Crystal & Symmetry & Theory & Bulk modulus [GPa] \\
\hline
InHfTe$_2$ & P$\bar{3}$m1 & r²SCAN+rVV10 & 38 \\